Computed values

With r2SCAN + SOC, we obtain for C20H12Cl2N2 (space group P-1) a spin-splitting energy ΔE (VB) of 0.00 meV, a k-linear spin-splitting coefficient of the valence band of 0.00 eV Å, a spin-orbit-induced spin splitting in the conduction band of 0.00 meV and a k-linear conduction-band spin-splitting coefficient of 0.00 eV Å.

Calculations on Ra2Al2O5 (space group Ima2) with r2SCAN + SOC yield a spin-splitting energy ΔE (VB) of 55 meV and a spin-orbit-induced spin splitting in the conduction band of 0.00 meV.

With r2SCAN + SOC, we obtain for K2LiGeBr5 (space group Cmc2_1) a spin-splitting energy ΔE (VB) of 0.00 meV and a spin-orbit-induced spin splitting in the conduction band of 0.00 meV.

Calculations on Sr4GeTe5 (space group I4) with r2SCAN + SOC yield a spin-splitting energy ΔE (VB) of 170 meV, a k-linear spin-splitting coefficient of the valence band of 0.77 eV Å, a spin-orbit-induced spin splitting in the conduction band of 0.00 meV and a k-linear conduction-band spin-splitting coefficient of 0.05 eV Å.

Calculations on Cd3Te2Se (space group Cc) with r2SCAN + SOC yield a spin-splitting energy ΔE (VB) of 0.00 meV and a spin-orbit-induced spin splitting in the conduction band of 0.00 meV.

Calculations on Cs3Zr2I9 (space group P63/mmc) with r2SCAN + SOC yield a spin-splitting energy ΔE (VB) of 0.00 meV, a k-linear spin-splitting coefficient of the valence band of 0.00 eV Å, a spin-orbit-induced spin splitting in the conduction band of 0.00 meV and a k-linear conduction-band spin-splitting coefficient of 0.00 eV Å.

With r2SCAN + SOC, we obtain for C5H4N2O5Sr (space group P2_1/c) a spin-splitting energy ΔE (VB) of 0.00 meV, a k-linear spin-splitting coefficient of the valence band of 0.00 eV Å, a spin-orbit-induced spin splitting in the conduction band of 0.00 meV and a k-linear conduction-band spin-splitting coefficient of 0.00 eV Å.

With r2SCAN + SOC, we obtain for KYCl4 (space group P2/c) a spin-splitting energy ΔE (VB) of 0.00 meV, a k-linear spin-splitting coefficient of the valence band of 0.00 eV Å, a spin-orbit-induced spin splitting in the conduction band of 0.00 meV and a k-linear conduction-band spin-splitting coefficient of 0.00 eV Å.